Simulation summary

[HSE06] V₄AuCuC₂ (P6̄m2, #187), (112̄0) face, 5.8 Å thick: density of states N(E) averaged over approximately EF ± 0.2 eV = 0.503 states/eV per atom
[r²SCAN+U+rVV10] TiVI₆ (P3̄1m, #162): energy offset ΔE to the next same-spin valence band = 0.00 eV
[r²SCAN] Fe₂Pd₆Au (C2/m, #12): Fermi-level DOS including spin-orbit effects = 0.64 per eV per atom
[r²SCAN+rVV10 with HSE06 band edges] AgCu₂TaSe₄ (P4̄2m, #111), substitutional Sr impurity at the Ag site: (+/0) thermodynamic transition level above the valence band edge = 1.82 eV, (+/0) thermodynamic transition level below the conduction band edge = 0.49 eV